First-principles data

We ran r2SCAN on Cu$_{2}$Sn (Fd$\bar{3}$m) and found that its unit cell volume is 368.4 Å³ and its number of atoms in the cell is 24.
When Cd3HgZn4S8 (R3m) is calculated with r2SCAN, the unit-cell volume (hexagonal axes) is 1079 Å³, the number of formula units Z is 3 and the volume per atom is 22.47 Å³.
When Cl$_{6}$HfHg$_{2}$ (P$\bar{1}$) is calculated with rev-vdW-DF2, the unit-cell volume is 243.0 Å³ and the number of atoms in the cell is 9.
When V3SnGe5 (C2) is calculated with r2SCAN, the conventional cell volume is 275.3 Å³ and the number of formula units Z is 2.
When AlCuGaLaPt$_{4}$ (P2/m) is calculated with PET-OMat-S (machine-learned potential), the volume of the unit cell is 283.7 Å³ and the number of atoms in the cell is 16.
We ran PBEsol on A15 V3Ga (Pm-3n) and found that its unit cell volume (8 atoms) is 105.3 Å³ and its volume per atom is 13.17 Å³.
When Bi$_{2}$CdSe$_{4}$ (R$\bar{3}$m) is calculated with r2SCAN+D4, the cell volume (hexagonal axes, Z = 3) is 575.8 Å³ and the volume per atom is 27.42 Å³.
When Sn5Ge3 (P-43m) is calculated with GFN1-xTB (tight binding), the conventional cell volume is 236.7 Å³ and the number of formula units Z is 1.
When MoPt$_{2}$W (P4/mmm) is calculated with PBEsol, the cell volume is 60.06 Å³ and the number of formula units Z is 1.
We ran SevenNet-0 (machine-learned potential) on delta1-MoN and found that its volume of the unit cell is 20.52 Å³ and its number of atoms in the cell is 2.
When Pb$_{3}$Se$_{5}$Sn$_{2}$ (R$\bar{3}$m) is calculated with PET-OMAD-S (machine-learned potential), the unit cell volume (hexagonal axes) is 828.0 Å³ and the number of formula units Z is 3.
When tetragonal Ni9ErGe2 (I41/amd) is calculated with PBE, the unit cell volume is 606.2 Å³, the number of formula units Z is 4 and the volume per atom is 12.63 Å³.
When Al$_{3}$GaInIrNd (Fmmm) is calculated with SevenNet-l3i5 (machine-learned potential) (remark: not the ground state), the cell volume V is 1114 Å³ and the number of formula units Z is 8.
When PdPtSi$_{2}$ (Pmc2$_{1}$) is calculated with PBEsol, the unit cell volume (8 atoms) is 118.2 Å³.
We ran PET-OMat-S (machine-learned potential) on ZrTiS4 (P-4m2) and found that its unit cell volume is 118.3 Å³ and its number of formula units Z is 1.
When P$_{2}$SiSr (I$\bar{4}$2d) is calculated with PBEsol, the volume of the conventional unit cell (Z = 4) is 356.1 Å³.
When Ba3ScInN4 (P21/m) is calculated with r2SCAN+rVV10, the unit cell volume is 805.0 Å³ and the number of formula units Z is 4.
We ran PBE on AgCo$_{2}$NaO$_{4}$ (C2/m) and found that its unit cell volume (Z = 2) is 165.5 Å³.
We ran r2SCAN on GaRbSe$_{2}$ (C2/c) and found that its volume of the conventional unit cell (Z = 16) is 1939 Å³.
We ran EAM (force field) on Fe2Co5Ni (I4/mmm) and found that its volume of the conventional unit cell (Z = 2) is 179.8 Å³.
We ran r2SCAN+rVV10 on C$_{2}$SeSn$_{4}$Te (P$\bar{6}$m2) and found that its unit cell volume is 160.2 Å³ and its number of atoms in the cell is 8.
When C$_{2}$MgTi$_{3}$ (P6$_{3}$/mmc) is calculated with r2SCAN, the conventional cell volume (12 atoms) is 164.8 Å³.
When AgCu$_{4}$Pt (Cm) is calculated with PBE, the volume of the unit cell is 163.7 Å³ and the number of formula units Z is 2.
When Pb$_{4}$S$_{2}$SnTe$_{3}$ (I4mm) is calculated with HSE06, the conventional cell volume is 626.9 Å³ and the number of atoms in the cell is 20.